Calculated properties

When LiSc2O3 (I41/amd) is calculated with r2SCAN, with faces that a learned potential relaxed and DFT didn't, the formation energy of a 5 nm nanoparticle from MLIP-relaxed slabs (no DFT relaxation) is -3.096 eV atom⁻¹.